DFT results

K$_5$AsS$_4$Br$_2$ in Amm2, #38 was studied in r2SCAN+rVV10, where its conventional cell volume equals 770.4 Å³ and its number of atoms in the cell equals 24.
LiFeSe$_2$ in Pna2$_1$, #33 was studied in HSE06, where its conventional cell volume equals 375.8 Å³ and its number of atoms in the cell equals 16.
Within r2SCAN+rVV10, AgCuI2 in I-42d is found to have a volume of the conventional unit cell (Z = 4) of 485.8 Å³.
Within r2SCAN, LiPdAlF$_6$ in P$\bar{3}$1c, #163 is found to have a cell volume of 195.7 Å³, a number of atoms in the cell of 18 and a volume per atom of 10.87 Å³.
Within MACE-MPA-0 (machine-learned potential), La$_2$Rh$_4$PdAs$_3$ in P$\bar{4}$m2, #115 is found to have a unit cell volume (10 atoms) of 188.1 Å³.
Ir was studied in PBE, where its unit cell volume (4 atoms) equals 58.05 Å³.
Within r2SCAN, Ca$_3$Au$_4$Sb$_2$ in C2/m, #12 is found to have a volume of the conventional unit cell (Z = 2) of 440.3 Å³ and a volume per atom of 24.46 Å³.
Within PBEsol, LaMo$_5$ in P4/mmm, #123 is found to have a cell volume (6 atoms) of 105.6 Å³.
Within r2SCAN, TiW$_3$N$_4$ in Pm$\bar{3}$m, #221 is found to have a unit cell volume (Z = 1) of 79.76 Å³.
Ni$_2$AgCu$_3$ in Pm, #6 was studied in PBEsol, where its cell volume (Z = 1) equals 71.41 Å³.
Within PET-OMat-S (machine-learned potential), HfMoO$_5$ in I4mm, #107 is found to have a conventional cell volume (14 atoms) of 271.2 Å³.
InAlSbAs in P3m1 was studied in r2SCAN, where its unit-cell volume equals 346.3 Å³ and its number of formula units Z equals 3.
Tl$_7$AgS$_8$O$_{24}$F$_8$ in Cm, #8 was studied in HSE06, where its unit-cell volume equals 1662 Å³ and its number of formula units Z equals 2.
CeCo9Si4 in I4/mcm was studied in r2SCAN, where its volume of the unit cell equals 684.3 Å³, its number of formula units Z equals 4 and its volume per atom equals 12.22 Å³.
Within PBE+D3(BJ), BiSbS$_2$I$_2$ in Pmc2$_1$, #26 is found to have a cell volume V of 352.0 Å³ and a number of formula units Z of 2.
Within r2SCAN+rVV10, Ca4LaAsSe4 in I4/m is found to have a volume of the unit cell of 534.6 Å³, a number of formula units Z of 2 and a volume per atom of 26.73 Å³.